1. ordered GaP0.125As0.375Sb0.5 (R3m), using the Al8PAs3Sb4 cell parameters: HISS+SOC (remark: doubtful: so small a gap may close between the k-points) calculated energy gap 0.0 eV
2. OSc3Zn (Pm-3m): r2SCAN meta-GGA median phonon energy weighted by contribution to the resistivity at 77 K 22 meV
3. Mo5Ta (P2/m), -2% [100] uniaxial strain: EAM (force field) min. optical phonon freq. at Γ (imag. as negative) 138.3 cm-1
4. Ir12Si7Zr2 (P-3): r2SCAN meta-GGA electronic DOS at the Fermi energy 0.14 per eV per atom
5. HfAu (P4/nmm): r2SCAN meta-GGA rigidity modulus 67 GPa, Young's modulus E 175 GPa
6. C3LiN3O3Sr (C2/c): r2SCAN meta-GGA electron effective mass along b 1.3 mₑ, effective mass of electrons at an angle of 6° to the normal of the ab plane 2.8 mₑ, electron effective mass at 6° from the a axis 21 mₑ
7. AuGe4Rb3 (Pmmn), Ga dopant on a Ge site, crystallographic site 4e at (0.25, 0.64, 0.17), synthesis conditions most favoring the defect: r2SCAN with HSE06 band edges formation energy (charge -1, Fermi level at VBM) 1.20 eV
8. As2LaRu (I4/mmm): r2SCAN meta-GGA rigidity modulus 56.4 GPa, Young's modulus E 142 GPa, Poisson's ratio σ 0.26, volumetric mass density 7.51 g/cc, K 97.7 GPa, universal elastic anisotropy (A_U) 0.12
9. SSc (P6_3/mmc), (10-12) face: r2SCAN meta-GGA γ_surf 1.0 J m-2
10. BiCu2Pd9 (P4/mmm), neutral vacancy on the Pd sublattice (site 3 of 4), 24-atom simulation cell, with respect to the elemental phases: rev-vdW-DF2 (remark: doubtful: it includes the strain energy of another functional's geometry) formation energy E_f 1.2 eV
11. Ag5Ge (C2/m): r2SCAN meta-GGA min. optical phonon freq. at Γ (imag. as negative) 61.57 cm-1
12. δ-ZnCl2(010)/hexagonal InGaO3(10-10): r2SCAN+rVV10 with HSE06 band edges hole barrier from ZnCl2 into InGaO3 -0.82 eV, electron barrier from InGaO3 into ZnCl2 1.45 eV
13. BaKPSe4 (Pnma): r2SCAN+rVV10 rigidity modulus 8.6 GPa, Young's modulus E 22.6 GPa, Poisson's ratio σ 0.31, volumetric mass density 4.02 g/cc, K 18.6 GPa, universal elastic anisotropy (A_U) 2.9
14. Ba5Os3O15Cl (P63cm): r2SCAN meta-GGA principal component of the electric field gradient at the chlorine site 0.22 ×10²¹ V/m², asymmetry parameter of the electric field gradient at Cl 0.00, unsigned quadrupole coupling constant (QCC) of Cl 0.437 MHz, highest zero-field quadrupole resonance frequency of the Cl nuclei 0.219 MHz
15. Hf6CoBi2 (P-62m): r2SCAN meta-GGA vibrational Helmholtz energy A_vib at 50 K 21 meV per atom, vibrational Helmholtz energy A_vib at 100 K 14 meV per atom, vibrational Helmholtz energy A_vib at 200 K -12 meV per atom, vibrational Helmholtz energy A_vib at 298 K -50 meV per atom, vibrational Helmholtz energy A_vib at 600 K -210 meV per atom, vibrational Helmholtz energy A_vib at 1000 K -483 meV per atom
16. S2TeY2 (P-3m1): r2SCAN+rVV10 shifted to the HSE06 gap RI (long-wavelength limit) 2.62, high-frequency dielectric constant ε_∞ 6.85, n(589 nm) 2.82, birefringence in the long-wavelength limit 0.030, double refraction for 589 nm light 0.051, direct absorption edge (α = 1 μm⁻¹) 2.99 eV